Computed values

r²SCAN+rVV10 run on LiCeCl5 [C2/c] finished: ΔE_hull = 73 meV per atom, E_coh = 3.96 eV per atom, crystallographic density D_x = 2.65 g/cm3